First-principles data

SmFe2Ga8 [Pbam] by r²SCAN => μ<sub>net</sub> without 4f moments 0.00 μB per formula unit